Simulation summary

Q: What does r2SCAN+rVV10 give for RbPdAuCl4 [P21/m]?
A: The magnetic moment is 0.00 μB/formula unit.

Task: estimate the HLE16 result for KMnVF6 [P312, #149] (remark: another spin order may be lower).
Answer: net magnetic moment 7.00 μB per formula unit

Q: What does r2SCAN+rVV10 give for HgO [P63/mmc]?
A: The net moment is 0.00 μB/formula unit.

Q: What does r2SCAN+SOC give for PbRuTeO6 [P312, #149] (remark: other calculations of this phase find no net moment)?
A: The net magnetisation is 1.99 μB per formula unit.

Task: estimate the r2SCAN+U result for HgCdCoWO6 [P1, #1].
Answer: magnetic moment per formula unit 0.00 μB

Q: What does DFT-r2SCAN give for K2VCl3F [Immm, #71] (remark: not the ground state)?
A: The net magnetic moment is 3.00 μB per formula unit.

Task: estimate the DFT-r2SCAN result for Mg5PdSi [P4/mmm].
Answer: net moment 0.00 μB/formula unit

Q: What does DFT-HSE06 give for CoAl2SO8 [Cmmm] (remark: another spin order may be lower)?
A: The net magnetisation is 1.00 μB per formula unit.

Q: What does r2SCAN+rVV10 give for HfBeAs2 [P3m1, #156]?
A: The magnetic moment per formula unit is 0.00 μB.

Q: What does DFT-r2SCAN give for ScGe [Cmcm, #63]?
A: The magnetic moment per formula unit is 0.00 μB.

Task: estimate the optB88-vdW result for VPtSe4 [C2/m, #12] (remark: another spin order may be lower).
Answer: magnetic moment 1.21 μB/formula unit

Task: estimate the WC result for LaMnIn5 [P4/mmm, #123] (remark: other calculations of this phase find no net moment).
Answer: net moment 2.67 μB/formula unit

Task: estimate the DFT-HSE06 result for Ni9ZnBi2 [P4/mmm, #123] (remark: another spin order may be lower).
Answer: total spin moment 3.14 μB/formula unit

Q: What does DFT-r2SCAN give for KRbU2O6 [Fm-3m] (remark: other calculations of this phase find no net moment)?
A: The magnetic moment is 2.0 μB per formula unit.

Task: estimate the AM05+SOC result for Mn7Ga [I4/mmm] (remark: another spin order may be lower).
Answer: magnetic moment 2.37 μB/formula unit

Q: What does DFT-HSE06 give for Ca4Hf3O10 [Pbca, #61]?
A: The net magnetisation is 0.00 μB per formula unit.

Q: What does r2SCAN+rVV10 give for W6MoSe6S8 [R3, #146]?
A: The net magnetic moment per f.u. is 0.00 μ_B.

Q: What does DFT-r2SCAN give for LuCo2GeSi [P4/nmm, #129]?
A: The magnetic moment is 0.00 μB per formula unit.

Task: estimate the DFT-r2SCAN result for Ba2Sr5Ca3 [C2/m, #12].
Answer: net magnetic moment 0.00 μB per formula unit

Task: estimate the DFT-r2SCAN result for Ca3Mg3W2O12 [R3, #146].
Answer: total magnetic moment 0.00 μB/formula unit

Q: What does DFT-r2SCAN give for BaZrNbSe5 [P-1, #2]?
A: The net moment is 0.00 μB/formula unit.

Q: What does r2SCAN+rVV10 give for RbRhS2 [R-3m]?
A: The magnetic moment is 0.00 μB per formula unit.

Task: estimate the DFT-r2SCAN result for Cu9Ta16O48 [Fmmm, #69] (remark: the magnetic order is undecided).
Answer: total magnetic moment 7.00 μB/formula unit

Task: estimate the DFT-r2SCAN result for Cs2Te2O5 [Amm2, #38].
Answer: net magnetic moment per f.u. 0.00 μ_B